Simulation summary

PBE run on zincblende beryllium selenide finished: unit cell volume (Z = 4) = 139.4 Å³, volume per atom = 17.42 Å³
r2SCAN run on CaFeO3 in Pnma finished: unit cell volume (Z = 4) = 211.0 Å³, volume per atom = 10.55 Å³
HSE06 run on In2Al4As5Bi in P3m1, trigonal finished: unit-cell volume = 312.3 Å³, number of formula units Z = 1, volume per atom = 26.02 Å³
r2SCAN run on PdNi5 in P-6m2, hexagonal finished: conventional cell volume (6 atoms) = 68.81 Å³, volume per atom = 11.47 Å³